DFT results

1. magnesium indium sulfide (MgIn2S4) (I-4): PBEsol orientationally averaged electronic relative permittivity ε_r,∞ 5.565, static refractive index n(0) averaged over directions 2.359, optical anisotropy Δn (n_e − n_o) 0.051